YSnGe (Cmcm) was studied in DFT (r2SCAN), where its formation energy equals -0.7 eV per atom.
EuFe4Al8 (I4/mmm) was studied in DFT (r2SCAN), where its formation energy equals -0.3 eV per atom.